First-principles data

Compound; Symmetry; Theory; Distance to the convex hull [meV/atom]; Energy of cohesion [eV per atom]; N(EF) [per eV per atom]; Unrenormalised electronic heat capacity coefficient [mJ/(mol K²)]; Calculated density [g/cm³]
yttrium manganese bromide (YMnBr); P-3m1; r²SCAN+rVV10; 27; 4.09; 0.29; 2.04; 4.94